Calculations on SrAuSi (I-4m2) with HSE06 yield a unit-cell volume (Z = 4) of 295.1 Å³.
With HSE06, we obtain for K2Ag2ThS4 (C2/m) a unit cell volume (Z = 2) of 458.7 Å³.
With r2SCAN+rVV10, we obtain for BaPaBr6 (C2/m) a unit cell volume (16 atoms) of 613.8 Å³ and a volume per atom of 38.36 Å³.
Calculations on NiIr4Ga5 (P4/mmm) with r²SCAN yield a unit-cell volume (10 atoms) of 134.8 Å³ and a volume per atom of 13.48 Å³.
With PBE+U, we obtain for NaCoSi2O6 (C2/c) a cell volume V (Z = 4) of 443.2 Å³.
Calculations on CoPd (Pm-3m) with MEAM (force field) yield a unit cell volume (Z = 1) of 26.49 Å³ and a volume per atom of 13.25 Å³.
Calculations on HgF2 (Fm-3m) with LDA yield a conventional cell volume of 163.7 Å³ and a number of atoms in the cell of 12.
With PBE, we obtain for Sn2CO (R-3m) a cell volume V (hexagonal axes, Z = 3) of 186.4 Å³.
Calculations on Mg2NiFeO4 (Imma) with r2SCAN+U yield a unit cell volume (32 atoms) of 304.0 Å³ and a volume per atom of 9.500 Å³.
With PBEsol, we obtain for Hg4Ag5 (I4/mmm) a unit cell volume (Z = 2) of 335.8 Å³ and a volume per atom of 18.65 Å³.
With OFR2, we obtain for Sr2PdAg (P4/mmm) a unit cell volume of 107.4 Å³ and a number of atoms in the cell of 4.
With PBE, we obtain for spinel CuRh2S4 (Fd-3m) (remark: doubtful) a unit cell volume (Z = 8) of 969.6 Å³.
Calculations on Ag3ZnIn (P-1) with r²SCAN yield a cell volume of 177.1 Å³, a number of atoms in the cell of 10 and a volume per atom of 17.71 Å³.
Calculations on TaZn7 (Fm-3m) with HSE06 yield a unit cell volume of 489.0 Å³ and a number of formula units Z of 4.
With optB88-vdW, we obtain for InSc5N5Sb (P3m1) a cell volume V of 202.6 Å³ and a number of atoms in the cell of 12.
Calculations on rock salt PbTe (Fm-3m) with r²SCAN yield a unit cell volume of 279.2 Å³, a number of formula units Z of 4 and a volume per atom of 34.90 Å³.